Calculated properties

crystal & space group & method & result \\
\hline
cubic MnPt$_{7}$ & Fm$\bar{3}$m & r2SCAN meta-GGA & 11 component of the elastic stiffness tensor in Voigt notation 322 GPa; 12 component of the elastic stiffness tensor in Voigt notation 212 GPa; 44 component of the elastic stiffness tensor in Voigt notation 84.1 GPa \\
orthorhombic SrMgGa$_{2}$Si & Imm2 & r2SCAN meta-GGA & 11 component of the elastic stiffness tensor in Voigt notation 106 GPa; 12 component of the elastic stiffness tensor in Voigt notation 34.2 GPa; 13 component of the elastic stiffness tensor in Voigt notation 32.3 GPa; 22 component of the elastic stiffness tensor in Voigt notation 82.3 GPa; 23 component of the elastic stiffness tensor in Voigt notation 34.4 GPa; 33 component of the elastic stiffness tensor in Voigt notation 104 GPa \\
monoclinic CaAl$_{2}$F$_{8}$ & C2/c & r2SCAN meta-GGA & 46 component of the elastic stiffness tensor in Voigt notation -12.8 GPa \\
La4Ir2Sn3Ge2 & C2/m & r2SCAN meta-GGA & 44 component of the elastic stiffness tensor in Voigt notation 47.9 GPa; 55 component of the elastic stiffness tensor in Voigt notation 38.3 GPa; 66 component of the elastic stiffness tensor in Voigt notation 13.7 GPa; 15 component of the elastic stiffness tensor in Voigt notation -8.3 GPa; 25 component of the elastic stiffness tensor in Voigt notation -0.6 GPa; 35 component of the elastic stiffness tensor in Voigt notation -6.1 GPa \\